K2NiF4-type ZrBa2O4, (110) surface plane, half a plane of O termination above Ba2ZrO2, from the bulk band edges by HSE06 → surface ionization energy 6.1 eV
Cs2Zn(N3)4 (Pca21), (100) surface, ending in half a plane of N over N, from the bulk band edges by HSE06 → surface ionization energy 6.5 eV
AlZn2NO2 (Cmc21), (100) surface plane, 14.2 Å film by HSE06 → surface ionization energy 6.3 eV
Sr6ZrO8 (Fm-3m), (100) surface, ending in Sr2ZrO4 over O, from the bulk band edges by r²SCAN → surface ionization energy 4.6 eV
Ga2S2Te (Cc), (010) surface plane, 10.4 Å film by PBEsol → surface ionization energy 5.4 eV
AgAsF7 (Pnma), (011) surface plane, F termination above F, from the bulk band edges by r²SCAN → surface ionization energy 9.8 eV